Calculated properties

According to BLYP, NbTi [Pmm2, #25] has a volume of the unit cell of 110.5 Å³, a number of formula units Z of 3 and a volume per atom of 18.41 Å³.

According to r²SCAN+rVV10, potassium tetrafluorozincate (K2ZnF4) [I4/mmm, #139] has a unit cell volume (Z = 2) of 209.9 Å³ and a volume per atom of 14.99 Å³.

At the LDA level, YAlSn [P-6m2] shows a conventional cell volume of 67.83 Å³ and a number of formula units Z of 1.

At the MS-B86bl level, AlInScN3 [P3m1, #156] shows a cell volume of 65.80 Å³, a number of formula units Z of 1 and a volume per atom of 10.97 Å³.